Ga₂Mg₈Zn (C2/m) was studied in r²SCAN, where its Zn 3d orbital occupancy per atom equals 10, its normalized first moment of the occupied Zn 3d projected density of states about EF equals -7.56 eV, its Ga 4s orbital occupancy per atom equals 1.7, its normalized first moment of the occupied Ga 4s projected density of states about EF equals -6.49 eV, its Ga 4p orbital occupancy per atom equals 3.9 and its normalized first moment of the occupied Ga 4p projected density of states about EF equals -2.52 eV.
Within LDA, Am (I4/mmm) is found to have a net spin moment of 0.00 μB/atom.
A Cr substitutional on Ge (CrGe) in BaF₆Ge (R3̄m) was studied in HSE06, where its (+/0) level relative to the valence band maximum equals 1.35 eV, its (+/0) level's depth below the conduction band minimum equals 7.21 eV, its (0/−) level relative to the valence band maximum equals 3.72 eV, its (0/−) level's depth below the conduction band minimum equals 4.84 eV, its (−/3−) level relative to the valence band maximum equals 7.87 eV and its (−/3−) level's depth below the conduction band minimum equals 0.69 eV.
Bi₂Mg₄O₉ (P3̄c1) was studied in Boltzmann equation in r²SCAN, where its relative coherence contribution to the lattice thermal conductivity at 300 K (BTE, r2SCAN) equals 4.80 %, its ratio of maximum to minimum directional lattice thermal conductivity at 300 K from the Boltzmann transport equation with the r2SCAN functional equals 1.22, its minimum over directions of the lattice thermal conductivity κl at 300 K from r2SCAN Boltzmann transport equals 7.50 W/m·K, its average phonon linewidth-to-frequency ratio at 300 K from the Boltzmann transport equation with r2SCAN equals 1.33 %, its r2SCAN BTE lattice thermal conductivity at 300 K, averaged over x, y and z equals 8.05 W/m·K and its r²SCAN κl,avg at T = 300 K and grain size d = 20 nm equals 2.28 W/m·K.